{"formula": "D8m Mo5Si3", "xc": "GGA-PBE", "unit-cell volume [Å³]": 461.1, "number of formula units Z": 4}
{"formula": "Ba2CrSbO6", "sg": "Fm-3m, cubic", "xc": "r²SCAN", "cell volume V [Å³]": 524.1, "number of atoms in the cell": 40}